Calculated properties

[r2SCAN] BaAgAu [P6̄m2]: Re εr at 633 nm wavelength = -6.4, ε2 at 633 nm = 16